First-principles data

r2SCAN predicts that La2MnIr2 (Immm, orthorhombic) has a ΔE_hull of 4 meV per atom, a cohesion energy of 5.73 eV atom⁻¹, a total DOS at the Fermi energy of 0.69 per eV per atom, a band value of the electronic specific heat coefficient of 8.15 mJ/(mol K²), a volumetric mass density of 10.7 g/cm^3 and a formation energy with SOC of -0.648 eV atom⁻¹.
PBEsol+DMFT predicts that CoCu7 (Fm-3m, cubic) (remark: not the ground state) has a Sommerfeld coefficient γ of 37.288 mJ/(mol K²).
r2SCAN predicts that Mg2NiIr5B2 (P4/mbm, tetragonal) has a ΔE_hull of 0.0 meV per atom, a cohesion energy of 6.04 eV atom⁻¹, a total DOS at the Fermi energy of 0.37 per eV per atom, a band value of the electronic specific heat coefficient of 8.7 mJ/(mol K²), a volumetric mass density of 14.33 g/cm^3 and a formation energy with SOC of -0.411 eV atom⁻¹.
PBEsol+DMFT predicts that TaIrCoAl (P4mm, tetragonal) has a Sommerfeld coefficient γ of 6.180 mJ/(mol K²).
r2SCAN gives V4GaC2Sb (P-6m2) a ΔE_hull of 107 meV per atom, a cohesion energy of 5.34 eV atom⁻¹, a total DOS at the Fermi energy of 0.53 per eV per atom, a band value of the electronic specific heat coefficient of 9.92 mJ/(mol K²), a volumetric mass density of 6.84 g/cm^3 and a formation energy with SOC of -0.424 eV atom⁻¹.
PBEsol+DMFT predicts that a (10-10) film of CoNiGe (about 11 Å thick (on the ordered crystal's own axes), with Ir for the outermost Co) has a Sommerfeld coefficient γ of 8.976 mJ/(mol K²).
r2SCAN predicts that CoPdPt4 (P4/mmm) has a ΔE_hull of 29 meV per atom, a cohesion energy of 5.34 eV atom⁻¹, a total DOS at the Fermi energy of 1.07 per eV per atom, a band value of the electronic specific heat coefficient of 15.06 mJ/(mol K²), a volumetric mass density of 17.95 g/cm^3 and a formation energy with SOC of -0.074 eV atom⁻¹.
r2SCAN predicts that Sr4AgIn (P21/m, monoclinic) has a ΔE_hull of 80 meV per atom, a cohesion energy of 2.33 eV atom⁻¹, a total DOS at the Fermi energy of 0.76 per eV per atom, a band value of the electronic specific heat coefficient of 10.74 mJ/(mol K²) and a volumetric mass density of 4.10 g/cm^3.